Computed values

formula & symmetry & method & result \\
\hline
Ra$_{3}$MnO$_{5}$ & I4/mcm, No. 140 & r2SCAN+U & modulus of the Mn atomic spin moment with SO coupling 2.38 Bohr magnetons \\
K$_{2}$SrPaS$_{4}$ & P2/m, No. 10 & r2SCAN+rVV10 & modulus of the Pa atomic spin moment with SO coupling 0.85 Bohr magnetons; total spin moment (SOC included) 0.93 μB per formula unit \\